Simulation summary

compound	space group	functional	remark	mean AM spin splitting at the HSE06 level [eV]
Cu2OF2	No. 70	a test of r²SCAN+rVV10's magnetic order (no splitting calculated)	not an altermagnet	0.000
NiTeO4	No. 30	a study of an altermagnet's splitting in HSE06 (with r²SCAN+U's k-mesh correction)	from a coarse k-mesh	0.031